Simulation summary

monoclinic Co<sub>3</sub>TaAl<sub>2</sub> (Cm, no. 8); GGA-PBEsol; cell volume V: 299.6 Å³; number of formula units Z: 4
trigonal S<sub>2</sub>Cl<sub>4</sub>O<sub>3</sub> (P3m1, no. 156); r2SCAN+D4; cell volume V: 214.0 Å³; number of formula units Z: 1; volume per atom: 23.78 Å³
orthorhombic MoW<sub>2</sub>TaTe<sub>8</sub> (Pmm2, no. 25); optB88-vdW; cell volume V: 331.7 Å³; number of formula units Z: 1; volume per atom: 27.64 Å³
cubic Ba<sub>3</sub>GeO (Pm-3m, no. 221); rMS-RPBEl; cell volume V (Z = 1): 158.0 Å³